First-principles data

According to PBEsol+DMFT at 600 K with a fixed double counting, Fe11O12 (P-1) (double counting: fixed, bands: pbesol, kelvin: 600) has a proportion of states on the magnetic ions at the poorer edge of the DMFT band gap, defined as 0 if the gap is absent or set by a broad band of 0.00 %.
At the r2SCAN+DMFT at 600 K with a fixed double counting level, Cu2Se3 (Fdd2) shows a proportion of states on the magnetic ions at the poorer edge of the DMFT band gap, defined as 0 if the gap is absent or set by a broad band of 0.00 %.
According to r2SCAN+DMFT at 600 K with a fixed double counting, Ga4Mn (Im-3m) (double counting: fixed, kelvin: 600) has a proportion of states on the magnetic ions at the poorer edge of the DMFT band gap, defined as 0 if the gap is absent or set by a broad band of 0.00 %.
According to r2SCAN+DMFT at 600 K with a fixed double counting, YNb2Al4 (I4/mmm) has a proportion of states on the magnetic ions at the poorer edge of the DMFT band gap, defined as 0 if the gap is absent or set by a broad band of 0.00 %.
At the PBEsol+DMFT at 600 K with a fixed double counting level, Al4Ga5Mn4Si2 (P-1) (double counting: fixed, bands: pbesol, kelvin: 600) shows a proportion of states on the magnetic ions at the poorer edge of the DMFT band gap, defined as 0 if the gap is absent or set by a broad band of 0.00 % and a DMFT lasting moment m averaged over the Mn sites of 0.91 μ_B.
At the r2SCAN+DMFT at 600 K with a fixed double counting level, CoNi (R-3m) shows a proportion of states on the magnetic ions at the poorer edge of the DMFT band gap, defined as 0 if the gap is absent or set by a broad band of 0.00 % and a DMFT lasting moment m averaged over the Co sites of 0.69 μ_B.
At the r2SCAN+DMFT at 600 K with a fixed double counting level, Zr8MnRu3O2 (R-3m) (double counting: fixed, bands: r2scan, kelvin: 600) shows a proportion of states on the magnetic ions at the poorer edge of the DMFT band gap, defined as 0 if the gap is absent or set by a broad band of 0.00 %.
At the PBEsol+DMFT at 600 K with a fixed double counting level, Co3Si (Fm-3m) (double counting: fixed, bands: pbesol, kelvin: 600) shows a proportion of states on the magnetic ions at the poorer edge of the DMFT band gap, defined as 0 if the gap is absent or set by a broad band of 0.00 % and a DMFT lasting moment m averaged over the Co sites of 0.76 μ_B.
At the r2SCAN+DMFT at 600 K with a fixed double counting level, CoS2 (P6_3/mmc) (double counting: fixed, kelvin: 600) shows a proportion of states on the magnetic ions at the poorer edge of the DMFT band gap, defined as 0 if the gap is absent or set by a broad band of 0.00 %.
According to PBEsol+DMFT at 600 K with a fixed double counting, TiFeAs (P-62m) has a proportion of states on the magnetic ions at the poorer edge of the DMFT band gap, defined as 0 if the gap is absent or set by a broad band of 0.00 % and a DMFT lasting moment m averaged over the Fe sites of 1.16 μ_B.
At the PBEsol+DMFT at 600 K level, BiO6RuSr2 (C2/m) shows a proportion of states on the magnetic ions at the poorer edge of the DMFT band gap, defined as 0 if the gap is absent or set by a broad band of 20 %.
At the r2SCAN+DMFT at 600 K with U = 5.7 eV level, LaO24Sr7Ti2V6 (R-3m) (u: 5.7, double counting: following, bands: r2scan, kelvin: 600) shows a proportion of states on the magnetic ions at the poorer edge of the DMFT band gap, defined as 0 if the gap is absent or set by a broad band of 0.00 %.